Calculated properties

Formula, Space group, Theory, Result
Sc3Rh2Si2, "Pbcm, no. 57", DFT-r2SCAN, partial DOS of Sc 3d states at EF per eV and Sc atom 0.80; partial DOS of Rh 4d states at EF per eV and Rh atom 0.28; partial DOS of Si 3p states at EF per eV and Si atom 0.27
CrCoIr3, "P-1, no. 2", DFT-r2SCAN, partial DOS of Cr 3d states at EF per eV and Cr atom 0.68; partial DOS of Co 3d states at EF per eV and Co atom 0.79; partial DOS of Ir 5d states at EF per eV and Ir atom 0.60
Rb2TlUTe4, "P2/m, no. 10", r²SCAN+rVV10, partial DOS of Tl 6s states at EF per eV and Tl atom 0.68; partial DOS of Tl 6p states at EF per eV and Tl atom 0.019; partial DOS of U 6d states at EF per eV and U atom 0.27; partial DOS of U 5f states at EF per eV and U atom 0.83; partial DOS of Te 5s states at EF per eV and Te atom 0.005; partial DOS of Te 5p states at EF per eV and Te atom 0.44
YPd12In3, "P4/mmm, no. 123", DFT-r2SCAN, partial DOS of Y 4d states at EF per eV and Y atom 0.36; partial DOS of Pd 4d states at EF per eV and Pd atom 0.65; partial DOS of In 5s states at EF per eV and In atom 0.18; partial DOS of In 5p states at EF per eV and In atom 0.17
Y8CuAl2, C2/m, DFT-r2SCAN, partial DOS of Y 4d states at EF per eV and Y atom 0.93; partial DOS of Cu 3d states at EF per eV and Cu atom 0.14; partial DOS of Al 3p states at EF per eV and Al atom 0.32
SrCa4InAl5, "P-6m2, no. 187", DFT-r2SCAN, partial DOS of Sr 4d states at EF per eV and Sr atom 0.54; partial DOS of Ca 3d states at EF per eV and Ca atom 0.37; partial DOS of In 5s states at EF per eV and In atom 0.016; partial DOS of In 5p states at EF per eV and In atom 1.30; partial DOS of Al 3p states at EF per eV and Al atom 0.30
pyrite-type PtBi2, Pa-3, r²SCAN+rVV10, partial DOS of Pt 5d states at EF per eV and Pt atom 0.12; partial DOS of Bi 6s states at EF per eV and Bi atom 0.029; partial DOS of Bi 6p states at EF per eV and Bi atom 0.28
DyPdGa2, "Cmcm, no. 63", DFT-r2SCAN, partial DOS of Dy 5d states at EF per eV and Dy atom 0.65; partial DOS of Pd 4d states at EF per eV and Pd atom 0.18; partial DOS of Ga 4s states at EF per eV and Ga atom 0.029; partial DOS of Ga 4p states at EF per eV and Ga atom 0.28
NbCo4Ir, F-43m, DFT-r2SCAN, partial DOS of Nb 4d states at EF per eV and Nb atom 0.59; partial DOS of Co 3d states at EF per eV and Co atom 0.89; partial DOS of Ir 5d states at EF per eV and Ir atom 0.37
Ba2Ag3Te4, "Cmce, no. 64", r²SCAN+rVV10, partial DOS of Ag 4d states at EF per eV and Ag atom 0.012; partial DOS of Ba 5d states at EF per eV and Ba atom 0.009; partial DOS of Te 5s states at EF per eV and Te atom 0.005; partial DOS of Te 5p states at EF per eV and Te atom 0.12
Sc3Hf2Zr, "P21/m, no. 11", DFT-r2SCAN, partial DOS of Sc 3d states at EF per eV and Sc atom 1.11; partial DOS of Hf 5d states at EF per eV and Hf atom 1.25; partial DOS of Zr 4d states at EF per eV and Zr atom 1.14
Remeika phase Sm3Co4Sn13, -, DFT-r2SCAN, partial DOS of Sm 5d states at EF per eV and Sm atom 0.40; partial DOS of Co 3d states at EF per eV and Co atom 0.46; partial DOS of Sn 5s states at EF per eV and Sn atom 0.041; partial DOS of Sn 5p states at EF per eV and Sn atom 0.24
Ca3Rh4Ga4, "I-43m, no. 217", DFT-r2SCAN, partial DOS of Ca 3d states at EF per eV and Ca atom 0.17; partial DOS of Rh 4d states at EF per eV and Rh atom 0.29; partial DOS of Ga 4s states at EF per eV and Ga atom 0.029; partial DOS of Ga 4p states at EF per eV and Ga atom 0.31
Ba2InSn8, "P-1, no. 2", DFT-r2SCAN, partial DOS of Ba 5d states at EF per eV and Ba atom 0.29; partial DOS of In 5s states at EF per eV and In atom 0.070; partial DOS of In 5p states at EF per eV and In atom 0.14; partial DOS of Sn 5s states at EF per eV and Sn atom 0.057; partial DOS of Sn 5p states at EF per eV and Sn atom 0.30
LaCu3P2, "C2/m, no. 12", DFT-r2SCAN, partial DOS of La 5d states at EF per eV and La atom 0.27; partial DOS of La 4f states at EF per eV and La atom 0.053; partial DOS of Cu 3d states at EF per eV and Cu atom 0.041; partial DOS of P 3p states at EF per eV and P atom 0.11
GdNi9In2, "P4/mbm, no. 127", DFT-r2SCAN, partial DOS of Gd 5d states at EF per eV and Gd atom 0.31; partial DOS of Gd 4f states at EF per eV and Gd atom 0.034; partial DOS of Ni 3d states at EF per eV and Ni atom 0.81; partial DOS of In 5s states at EF per eV and In atom 0.061; partial DOS of In 5p states at EF per eV and In atom 0.25